Simulation summary

Ba2PdSn3 (Fmmm)
functional: r²SCAN
plasma frequency ωp: 2.45 eV
RMS Fermi velocity: 3.77 ×10⁵ m/s
interconnect figure of merit ρλ: 34.7 ×10⁻¹⁶ Ω m²
minimum plasma frequency: 1.45 eV
max. plasma freq.: 2.89 eV
resistivity–mean free path product along the best axis: 26.0 ×10⁻¹⁶ Ω m²

tetragonal SrMgPd intermetallic (#129)
functional: r²SCAN
plasma frequency ωp: 3.66 eV
RMS Fermi velocity: 6.06 ×10⁵ m/s
interconnect figure of merit ρλ: 23.8 ×10⁻¹⁶ Ω m²
minimum plasma frequency: 2.40 eV
max. plasma freq.: 4.15 eV
resistivity–mean free path product along the best axis: 19.6 ×10⁻¹⁶ Ω m²

trigonal BaInSn intermetallic (#156)
functional: r²SCAN
plasma frequency ωp: 3.17 eV
RMS Fermi velocity: 5.73 ×10⁵ m/s
interconnect figure of merit ρλ: 28.7 ×10⁻¹⁶ Ω m²
minimum plasma frequency: 3.14 eV
max. plasma freq.: 3.21 eV
resistivity–mean free path product along the best axis: 27.7 ×10⁻¹⁶ Ω m²

rhombohedral Ca2Pt3In intermetallic (#166)
functional: r²SCAN
plasma frequency ωp: 4.06 eV
RMS Fermi velocity: 5.59 ×10⁵ m/s
interconnect figure of merit ρλ: 17.5 ×10⁻¹⁶ Ω m²
minimum plasma frequency: 3.84 eV
max. plasma freq.: 4.47 eV
resistivity–mean free path product along the best axis: 14.9 ×10⁻¹⁶ Ω m²

rhombohedral Fe3Ir intermetallic (#166)
functional: r²SCAN
plasma frequency ωp: 5.57 eV
RMS Fermi velocity: 6.31 ×10⁵ m/s
interconnect figure of merit ρλ: 11.2 ×10⁻¹⁶ Ω m²
minimum plasma frequency: 5.23 eV
max. plasma freq.: 6.20 eV
resistivity–mean free path product along the best axis: 8.47 ×10⁻¹⁶ Ω m²